Calculated properties

Q: What does DFT (r2SCAN) give for AsBeKO4 (I-4)?
A: The field gradient Vzz (O) is 13.5 ×10²¹ V/m², the field gradient's asymmetry (O) is 0.07, the quadrupole coupling size (O) is 8.33 MHz and the highest NQR line (O) is 2.50 MHz.

Task: estimate the DFT (r2SCAN) result for SrMg3Zn2 (C2/m).
Answer: field gradient Vzz (Sr) 1.86 ×10²¹ V/m², field gradient's asymmetry (Sr) 0.61, quadrupole coupling size (Sr) 13.7 MHz and highest NQR line (Sr) 2.22 MHz

Task: estimate the r2SCAN+rVV10 result for ordered Y2Se0.5S2.5 (Immm).
Answer: field gradient Vzz (Se) 2.76 ×10²¹ V/m² and field gradient's asymmetry (Se) 0.41

Task: estimate the DFT (r2SCAN) result for MnRh3 (Cmmm).
Answer: field gradient Vzz (Mn) 1.70 ×10²¹ V/m², field gradient's asymmetry (Mn) 0.16, quadrupole coupling size (Mn) 13.6 MHz and highest NQR line (Mn) 4.06 MHz

Task: estimate the r2SCAN+rVV10 result for As4Ba2LaPa (P2/m).
Answer: field gradient Vzz (La) 4.76 ×10²¹ V/m², field gradient's asymmetry (La) 0.47, quadrupole coupling size (La) 23.7 MHz and highest NQR line (La) 4.96 MHz

Q: What does DFT (r2SCAN) give for K2LiNbO4 (P21/c)?
A: The field gradient Vzz (Li) is 0.118 ×10²¹ V/m², the field gradient's asymmetry (Li) is 0.61, the quadrupole coupling size (Li) is 0.114 MHz, the highest NQR line (Li) is 0.060 MHz, the field gradient Vzz (Nb) is -5.31 ×10²¹ V/m² and the field gradient's asymmetry (Nb) is 0.51.

Task: estimate the r2SCAN+rVV10 result for InMn2Se6Tl2 (C2/m).
Answer: field gradient Vzz (Tl) -9.76 ×10²¹ V/m², field gradient's asymmetry (Tl) 0.40, field gradient Vzz (Mn) 0.28 ×10²¹ V/m², field gradient's asymmetry (Mn) 0.22, quadrupole coupling size (Mn) 2.25 MHz and highest NQR line (Mn) 0.668 MHz

Task: estimate the r2SCAN+rVV10 result for CaCuCl3 (C2/c).
Answer: field gradient Vzz (Cu) 9.14 ×10²¹ V/m², field gradient's asymmetry (Cu) 0.04, quadrupole coupling size (Cu) 48.6 MHz and highest NQR line (Cu) 24.3 MHz

Task: estimate the DFT (r2SCAN) result for Ta3Ru2Pt (Pmma).
Answer: field gradient Vzz (Ru) 2.89 ×10²¹ V/m², quadrupole coupling size (Ru) 32.1 MHz and highest NQR line (Ru) 8.85 MHz

Task: estimate the r2SCAN+rVV10 result for GaSe4Ta4Te4 (F-43m).
Answer: field gradient Vzz (Ga) 0.00 ×10²¹ V/m², field gradient Vzz (Ta) 0.77 ×10²¹ V/m², field gradient's asymmetry (Ta) 0.00, quadrupole coupling size (Ta) 59.2 MHz, highest NQR line (Ta) 12.7 MHz and field gradient Vzz (Te) 22.5 ×10²¹ V/m²

Q: What does DFT (r2SCAN) give for GeHf3Ru4 (Pmmm)?
A: The field gradient Vzz (Ge) is 5.57 ×10²¹ V/m², the field gradient's asymmetry (Ge) is 0.55, the quadrupole coupling size (Ge) is 26.4 MHz and the highest NQR line (Ge) is 4.29 MHz.

Task: estimate the r2SCAN+rVV10 result for SrCaMgBi2 (Cmc21).
Answer: field gradient Vzz (Sr) 2.49 ×10²¹ V/m², field gradient's asymmetry (Sr) 0.38, quadrupole coupling size (Sr) 18.4 MHz, highest NQR line (Sr) 3.03 MHz, field gradient Vzz (Ca) 1.24 ×10²¹ V/m² and field gradient's asymmetry (Ca) 0.11